First-principles data

Task: estimate the PET-OMAD-S (machine-learned potential) result for MoRu2 (P-6m2).
Answer: volume of the unit cell 83.82 Å³ and number of atoms in the cell 6

Q: What does OFR2 give for YC (R-3m)?
A: The unit cell volume (hexagonal axes) is 196.9 Å³ and the number of atoms in the cell is 12.